DFT results

Compound; Symmetry; Method; Remark; Result
copper germanium selenide; Cc; r2SCAN+SOC; The undoped crystal's own electrons and holes change the coefficient by 10 μV/K or more up to 10¹⁹ per cm³ at 300 K, up to 10²⁰ at 600 K and up to 10²⁰ at 900 K, and the second set's often at heavier doping and lower temperature too. Those values, of which some even have their sign reversed, hang on the gap, and on giving electrons and holes the same relaxation time. r2SCAN usually makes a gap too narrow. HSE06 gives these bands a gap of 0.42 eV; "undoped Seebeck coefficient (third, 300 K) -105 μV/K; undoped Seebeck coefficient (third, 600 K) -84 μV/K; undoped Seebeck coefficient (third, 900 K) -47 μV/K"
NbCu2AgSe4; P-42m; HSE06+SOC; -; undoped Seebeck coefficient (c, 900 K) 579 μV/K
LuTlTe2; R-3m; HSE06+SOC; -; "undoped Seebeck coefficient (600 K) 207 μV/K; undoped Seebeck coefficient (900 K) 130 μV/K"
InGeS3; P-31m; r2SCAN+SOC; -; undoped Seebeck coefficient (900 K) -554 μV/K
Al2GeTe; I-42d; HSE06+SOC; -; "undoped Seebeck coefficient (a, 900 K) -170 μV/K; undoped Seebeck coefficient (c, 900 K) -17 μV/K"
AgAsS; Pnma; r2SCAN+SOC; The undoped crystal's own electrons and holes change the coefficient by 10 μV/K or more up to 10¹⁸ per cm³ at 300 K, up to 10¹⁹ at 600 K and up to 10²⁰ at 900 K, and the second set's often at heavier doping and lower temperature too. Those values, of which some even have their sign reversed, hang on the gap, and on giving electrons and holes the same relaxation time. r2SCAN usually makes a gap too narrow. HSE06 gives these bands a gap of 0.60 eV; "undoped Seebeck coefficient (c, 600 K) 80 μV/K; undoped Seebeck coefficient (c, 900 K) 135 μV/K"
PtK2Te2; Immm; r2SCAN+SOC; The undoped crystal's own electrons and holes change the coefficient by 10 μV/K or more up to 10¹⁹ per cm³ at 900 K, and the second set's often at heavier doping and lower temperature too. Those values, of which some even have their sign reversed, hang on the gap, and on giving electrons and holes the same relaxation time. r2SCAN usually makes a gap too narrow. HSE06 gives these bands a gap of 1.39 eV; "undoped Seebeck coefficient (a, 600 K) -518 μV/K; undoped Seebeck coefficient (a, 900 K) -333 μV/K; undoped Seebeck coefficient (b, 600 K) -613 μV/K; undoped Seebeck coefficient (b, 900 K) -451 μV/K; undoped Seebeck coefficient (c, 600 K) 707 μV/K; undoped Seebeck coefficient (c, 900 K) 553 μV/K"
indium(III) selenide; Imm2; HSE06+SOC; -; "undoped Seebeck coefficient (600 K) -640 μV/K; undoped Seebeck coefficient (900 K) -433 μV/K"